Calculations on K2H2C(CO3) (P-1) with r2SCAN+rVV10 yield a volume of the conventional unit cell of 716.0 Å³ and a number of atoms in the cell of 54. Calculations on Tm2SiO5 (P21/c) with r²SCAN yield a volume of the conventional unit cell (32 atoms) of 385.9 Å³. Calculations on NiCu4 (I4/mmm, No. 139) with EAM (force field) yield a volume of the conventional unit cell (10 atoms) of 116.5 Å³. With r2SCAN+rVV10, we obtain for HfBr2Cl2 (P2/c) a volume of the conventional unit cell of 297.3 Å³, a number of atoms in the cell of 10 and a volume per atom of 29.73 Å³. With DFT-LDA, we obtain for wurtzite GaP (P63mc) a volume of the conventional unit cell of 79.56 Å³, a number of formula units Z of 2 and a volume per atom of 19.89 Å³. Calculations on Ag3Li3Sn2 (Pmm2) with PET-OMAD-S (machine-learned potential) yield a volume of the conventional unit cell of 138.4 Å³ and a number of atoms in the cell of 8. Calculations on Lu16O15Se8S (Cm, No. 8) with r2SCANh yield a volume of the conventional unit cell of 1332 Å³, a number of atoms in the cell of 80 and a volume per atom of 16.65 Å³. Calculations on GaAlSb2 (P-4m2, No. 115) with GGA-PBEsol yield a volume of the conventional unit cell of 115.2 Å³ and a number of formula units Z of 1. With DFT-LDA, we obtain for ZrSn3Se8 (P-3m1, No. 164) a volume of the conventional unit cell (Z = 1) of 293.7 Å³ and a volume per atom of 24.47 Å³. With DFT-LDA, we obtain for cubic calcium metagermanate perovskite a volume of the conventional unit cell of 51.63 Å³, a number of formula units Z of 1 and a volume per atom of 10.33 Å³. Calculations on Li2MgCoF6 (R3, No. 146) with r²SCAN yield a volume of the conventional unit cell (hexagonal axes) of 302.4 Å³ and a number of formula units Z of 3. With BEEF-vdW, we obtain for dibismuth tritelluride (C2/m, No. 12) a volume of the conventional unit cell of 374.8 Å³ and a number of atoms in the cell of 10. Calculations on ordered Ba0.5Sr0.5Sn2 (P2/m, No. 10) with GGA-PBEsol yield a volume of the conventional unit cell of 198.8 Å³ and a number of atoms in the cell of 6. With r2SCAN+rVV10, we obtain for Cs2AuF (Pnma, No. 62) a volume of the conventional unit cell (Z = 4) of 547.5 Å³. With rev-vdW-DF2, we obtain for titanium tritelluride (P2_1/m, No. 11) a volume of the conventional unit cell of 215.3 Å³ and a number of atoms in the cell of 8. With r²SCAN, we obtain for M'-yttrium orthotantalate a volume of the conventional unit cell of 147.5 Å³ and a number of atoms in the cell of 12. With OFR2, we obtain for TaGa (Cmmm, No. 65) a volume of the conventional unit cell (4 atoms) of 64.38 Å³. Calculations on AlInP2 (P4/mmm, No. 123) with GGA-PBEsol yield a volume of the conventional unit cell of 73.30 Å³ and a number of formula units Z of 1. With vdW-DF3-opt2, we obtain for ceria (ceric oxide) a volume of the conventional unit cell of 160.7 Å³ and a number of atoms in the cell of 12. Calculations on BaAu2ZnIn (I-4m2, No. 119) with GGA-PBEsol yield a volume of the conventional unit cell of 238.1 Å³ and a number of atoms in the cell of 10. With MS2, we obtain for HfNbInAl (P4mm) a volume of the conventional unit cell (Z = 1) of 74.60 Å³. Calculations on SrCuSi (P6_3/mmc, No. 194) with HSE yield a volume of the conventional unit cell of 137.8 Å³, a number of formula units Z of 2 and a volume per atom of 22.97 Å³. With HISS, we obtain for Ti2NiZn5 (I4/mmm) a volume of the conventional unit cell (16 atoms) of 224.9 Å³ and a volume per atom of 14.06 Å³. Calculations on AgBiO2 (C2/m, No. 12) with GGA-PBEsol yield a volume of the conventional unit cell of 287.2 Å³ and a number of formula units Z of 4. Calculations on InTa6S8 (P-3, No. 147) with r²SCAN yield a volume of the conventional unit cell (Z = 1) of 270.6 Å³. Calculations on Y3C4H2 (Cmmm) with r²SCAN yield a volume of the conventional unit cell (Z = 2) of 214.4 Å³. With PET-OMat-S (machine-learned potential), we obtain for FeCoZn (I4mm, No. 107) a volume of the conventional unit cell of 72.96 Å³ and a number of formula units Z of 2. With r²SCAN, we obtain for Ca2HfZrO6 (P42/n) a volume of the conventional unit cell of 518.8 Å³, a number of formula units Z of 4 and a volume per atom of 12.97 Å³. With PET-MAD-S 1.6 (machine-learned potential), we obtain for InGa4AlAs3N3 (P1, No. 1) a volume of the conventional unit cell of 201.5 Å³ and a number of atoms in the cell of 12. Calculations on Ag2GeTe3 (Cmc2_1, No. 36) with SevenNet-0 (machine-learned potential) yield a volume of the conventional unit cell (24 atoms) of 775.7 Å³ and a volume per atom of 32.32 Å³. Calculations on MgSiAs2 (Pna21) with DFT-LDA yield a volume of the conventional unit cell (Z = 4) of 367.9 Å³. With r²SCAN, we obtain for Ta2V4Au3C3 (C2/c) a volume of the conventional unit cell of 631.7 Å³ and a number of atoms in the cell of 48.